Simulation summary

Crystal & Space group & Functional & low-frequency dielectric constant \\
\hline
Ca$_{2}$Zr$_{7}$O$_{16}$ & R$\bar{3}$ & r2SCAN meta-GGA & 21.1 \\
PrOI & P4/nmm & r2SCAN and r2SCAN+rVV10 & 10.6 \\
SrLaMnTaO$_{6}$ & Pc & r2SCAN+U and HSE06 & 27.3 \\
monoclinic FeAsO$_{4}$ & P2$_{1}$/c & r2SCAN+U and HSE06 & 9.6 \\
SrAl$_{2}$O$_{4}$ & Pnma & DFT (PBEsol) & 12.6 \\
Ga$_{2}$SiTe & I$\bar{4}$2d & HSE06+D3 & 13.4 \\
Y2NiCoO6 & P21/c & r2SCAN+U and HSE06 & 16.9 \\
CaCo$_{3}$(P$_{2}$O$_{7}$)$_{2}$ & P2$_{1}$/c & r2SCAN+U and HSE06 & 8.3 \\